PET-OMAD-S (machine-learned potential) run on orthorhombic NbTa5 intermetallic (Cmmm) finished: cell volume V (Z = 2) = 211.8 Å³
r²SCAN run on tetragonal hafnium zirconium carbide (Hf2ZrC3) (I4/mmm) finished: volume of the conventional unit cell = 152.2 Å³, number of formula units Z = 2
LDA run on NiAs-type MoN (P63/mmc) finished: unit cell volume = 38.55 Å³, number of formula units Z = 2
r²SCAN run on Yb2(CN2)3 (R-3c) finished: volume of the unit cell (hexagonal axes, Z = 6) = 1020 Å³
GGA-PBEsol run on tetragonal NiCuSn intermetallic (I4/mmm) finished: unit cell volume (Z = 4) = 173.0 Å³, volume per atom = 14.42 Å³
r²SCAN run on monoclinic OsSbO4 (C2/c) finished: cell volume V = 303.8 Å³, number of formula units Z = 4
r²SCAN0 run on La4NiSi5O18 (P1) finished: volume of the conventional unit cell = 399.0 Å³, number of atoms in the cell = 28
r²SCANh run on tetragonal LiBaTeF (P4/nmm) finished: cell volume V = 197.7 Å³, number of atoms in the cell = 8, volume per atom = 24.71 Å³
r²SCAN+rVV10 run on BaCdBiF (P4/nmm) finished: volume of the conventional unit cell = 210.4 Å³, number of formula units Z = 2
PET-OMat-S (machine-learned potential) run on cubic TiCuPtAl intermetallic (F-43m) finished: unit cell volume = 232.8 Å³, number of atoms in the cell = 16
r²SCAN run on rhombohedral TiSi5C6 (R3) finished: volume of the conventional unit cell (hexagonal axes, Z = 3) = 387.8 Å³
r²SCAN run on cubic manganese gallium sulfide (Mn2GaS4) (Fd-3m) finished: conventional cell volume (Z = 8) = 1065 Å³
r²SCAN run on orthorhombic Rb2TeSe2 (Cmc21) finished: unit-cell volume (Z = 4) = 718.3 Å³, volume per atom = 35.92 Å³
EAM (force field) run on rhombohedral AgCo intermetallic (R-3m) finished: unit cell volume (hexagonal axes, Z = 3) = 85.78 Å³
r²SCAN run on palmierite-type Ba3Nb2O8 finished: volume of the unit cell (hexagonal axes) = 680.2 Å³, number of formula units Z = 3
GGA-PBE run on LaNiAs (P63/mmc) finished: volume of the conventional unit cell (6 atoms) = 124.4 Å³